Computed values

| Formula | Space group | Method | DOS effective mass md* of the conduction band [m₀] | Conduction-band effective DOS at 300 K [cm⁻³] | Energy separation to the next conduction band [eV] | Hole eff. mass [m₀] | Hole density-of-states effective mass [m₀] | Valence-band effective DOS at 300 K [cm⁻³] |
|---|---|---|---|---|---|---|---|---|
| C14H13BrClN3O3 | P-1 | r2SCAN+rVV10 | 7.9 | 5.6e+20 | 0.21 | 8.2 | 6.2 | 3.8e+20 |